Task: estimate the r2SCAN result for interstitial H in TiIrO4 (Cmmm).
Answer: E_bind (single H interstitial) 0.51 eV, change in cell volume induced by one extra hydrogen atom 4.0 Å³ and net spin moment change of the simulation cell after inserting one hydrogen atom 1.97 Bohr magnetons